{"compound": "Ta2NbFe4Al", "space_group": "P4/mmm, No. 123", "system": "double counting: fixed, bands: r2scan, kelvin: 600", "method": "r2SCAN+DMFT at 600 K with a fixed double counting, paramagnetic", "paramagnet's gap by DMFT [eV]": 0.0, "paramagnet's largest lasting local moment along one axis by DMFT [μB]": 0.50}